Calculated properties

Li4 Nb1 O4 (001) in I4/m by r²SCAN => surface energy 0.60 J/m²
AgSbS2 in P2/c, (001) surface, 10.8 Å film by MACE-MPA-0 (machine-learned potential) => surface energy 0.10 J/m²
YRhC in P42/mmc, (001) surface by r²SCAN => surface energy 1.60 J/m²
Ag₂Se (disilver selenide) in P2₁2₁2₁, (101) slab by r2SCAN+rVV10 => surface energy 0.58 J/m²
RbPrTe4 in P4/nbm, (100) surface, ending in 2 Te over RbPr by r2SCAN+rVV10 => surface energy 0.52 J/m²
ordered Ba₀.₅Ca₀.₅TiO₃ (102) in Amm2 by r2SCAN+rVV10 (remark: may be polar) => surface energy 2.80 J/m²
Ag1 Cu1 Ga2 O4 (202̄1) in P6̄m2 by r²SCAN (remark: may be polar) => surface energy 1.07 J/m²
Ag2 Hg1 S3 Sn1 Te1 (111̄) in Cm by r²SCAN (remark: perhaps lowered by a distortion) => surface energy 0.30 J/m²
PbTe3 in P4/nmm, (100) surface, 13.4 Å film by HSE12 (remark: doubtful: it includes the strain energy of another functional's geometry) => surface energy -0.01 J/m²
Al1 Ge1 Se1 (112̄6) in P6₃mc by r2SCAN+rVV10 (remark: may be polar) => surface energy 0.88 J/m²
Cd1 S4 Sn1 Zr1 (211) in Imma by r2SCAN+rVV10 => surface energy 0.39 J/m²
Br3 Cd1 Cl2 (101̄) in P1̄ by r2SCAN+rVV10 => surface energy 0.19 J/m²
Cl4 S1 Sm2 (110) in C2/c, outermost layer Cl, subsurface SmCl₂ by r²SCAN => surface energy 0.43 J/m²
Pd2 Sc1 Si2 (114) in I4/mmm by r²SCAN => surface energy 1.47 J/m²
F1 H1 O1 V1 (0001) in R3m by r2SCAN+rVV10 (remark: may be polar) => surface energy 0.51 J/m²
2H-YCuO₂ (213̄0) in P6₃/mmc by r²SCAN => surface energy 1.05 J/m²